Calculated properties

rVV10 run on TaNb2MoS8 in P1 finished: N(E) within ~0.4 eV of EF = 0.608 states/eV per atom
HISS run on AgIn3Sn2S8 in R3m, point defect P_Sn (6-fold site), sublattice concentration 1/4 finished: N(E) within ~0.4 eV of EF = 0.087 states/eV per atom
LAK run on B2 PdAl finished: N(E) within ~0.4 eV of EF = 0.304 states/eV per atom
HSE run on La2Au3 in I4/mmm finished: N(E) within ~0.4 eV of EF = 0.494 states/eV per atom
SCAN+rVV10 run on Ag2Cu3Al2 in P3m1 (remark: doubtful: the k-mesh, or the interpolation on it, may be too coarse) finished: N(E) within ~0.4 eV of EF = 0.230 states/eV per atom
LDA run on ordered MnTe0.375Se0.625 in Cm (remark: not the ground state) finished: N(E) within ~0.4 eV of EF = 0.937 states/eV per atom, spin polarization near EF = -6.95 %, maximum atom-resolved spin moment = 3.042 μB
LDA run on SrPtGa in P-6m2, neutral N interstitial, 24-atom cell finished: N(E) within ~0.4 eV of EF = 0.497 states/eV per atom
rMS-RPBEl run on ordered Mo3Sn0.5Ge0.5 in Pm-3 finished: N(E) within ~0.4 eV of EF = 0.518 states/eV per atom
BEEF-vdW run on Eu2AuZn2Sb3 in P63/mmc, pressure: 0.5 GPa finished: N(E) within ~0.4 eV of EF = 1.395 states/eV per atom, spin polarization near EF = 91.65 %, maximum atom-resolved spin moment = 6.621 μB
HSE run on Pd3Co2 in Cmmm, spins parallel finished: N(E) within ~0.4 eV of EF = 0.362 states/eV per atom, spin polarization near EF = -40.04 %, maximum atom-resolved spin moment = 2.299 μB
r²SCAN run on Hf3Zr3CN5 in P3m1 finished: N(E) within ~0.4 eV of EF = 0.275 states/eV per atom
vdW-DF-C09 run on FeCo7Ni2 in P-1 finished: N(E) within ~0.4 eV of EF = 1.151 states/eV per atom, spin polarization near EF = -56.26 %, maximum atom-resolved spin moment = 2.556 μB